| Formula | Space group | Theory | Volumetric mass density [g/cm³] | Energy above the convex hull of competing phases [meV/atom] | Cohesive energy [eV per atom] | N(E_F) [per eV per atom] |
|---|---|---|---|---|---|---|
| Rh2B | Pnma | r²SCAN | 10.45 | 83 | 5.92 | 0.77 |